Simulation summary

| compound | symmetry | system | method | Sn Mössbauer isomer shift with respect to CaSnO₃ or SnO₂ [mm/s] | Sn quadrupole splitting [mm/s] | principal component of the electric field gradient at the tin site [×10²¹ V/m²] | ηQ(Sn) |
|---|---|---|---|---|---|---|---|
| CsSn2Br5 | I4/mcm | 119Sn Mössbauer spectrum | r²SCAN+rVV10 | 3.94 | -1.18 | 13.3 | 0.66 |
| CuScSnTe3 | P21/m | 119Sn Mössbauer spectrum | r²SCAN+rVV10 | 3.73 | 0.43 | -5.04 | 0.42 |